With r2SCAN+rVV10, we obtain for Cd1 Cl2 O2 Pb2(20-3) surface [C2/m, #12] (Cl termination above Pb, Cd and O, from the bulk band edges) a surface electron affinity of 3.52 eV. With WC, we obtain for a Te dopant on a S site (next to 2 Hf and 1 Zr) in a sheet of Hf3 S8 Zr1 (1/24 substitution) an electron affinity of 5.21 eV. With HISS, we obtain for the (010) surface of Pb3SnSe2Te2 [Cm] (11.0 Å film) a surface electron affinity of 3.88 eV. With SCAN+rVV10, we obtain for Br3 Cs1 Sr1(11-20) surface [R3c, #161] (12.5 Å thin film) a surface electron affinity of 2.05 eV. Calculations on Ba2 In1 O6 Ru1(0001) surface [P-3m1, #164] (a half layer of In termination above 3 O, from the bulk band edges) with r²SCAN yield a surface electron affinity of 3.47 eV. Calculations on Al1 O6 Ti1 V2(10-14) surface [R3, #146] (O termination above 2 O, from the bulk band edges) with r2SCAN+U yield a surface electron affinity of 4.15 eV. With r²SCAN, we obtain for the (20-1) surface of LiDyP4O12 [C2/c] (ending in O over O and P, from the bulk band edges) (remark: 4f levels left out) a surface electron affinity of 3.31 eV. With HSE, we obtain for C3H4KN7O(001) surface [P2_1, #4] (H termination above HNO, from the bulk band edges) a surface electron affinity of 1.82 eV. Calculations on Ir1 O7 Sm3(12-1) surface [Pm, #6] (O termination above O and O, from the bulk band edges) with r²SCAN (remark: 4f levels left out) yield a surface electron affinity of 5.23 eV. Calculations on the (010) surface of La2Zn2O5 [Pnma] (ending in O over La, from the bulk band edges) with r²SCAN yield a surface electron affinity of 0.85 eV. Calculations on Se4 V1(10-1) surface [C2/c, #15] (Se termination above 2 Se and Se, from the bulk band edges) with r2SCAN+rVV10 yield a surface electron affinity of 4.34 eV. Calculations on an isolated sheet of C3NH5Br with HSE yield an electron affinity of 2.21 eV. Calculations on stannite Cu2MnSnSe4(110) surface [I-42m, #121] (Cu2Se2 termination above MnSnSe2, from the bulk band edges) with r²SCAN yield a surface electron affinity of 5.32 eV. Calculations on F6 Sr1 Zn2(10-11) surface [P-31m, #162] (F termination above F and Zn, from the bulk band edges) with HSE yield a surface electron affinity of 2.36 eV. Calculations on Mg1 Te4 Y2(010) surface [C2/m, #12] (10.6 Å thin film) with rSCAN yield a surface electron affinity of 3.86 eV. Calculations on Ca4 F2 O3(110) surface [C2/m, #12] (12.6 Å thin film) with vdW-DF3-opt1 yield a surface electron affinity of 1.96 eV.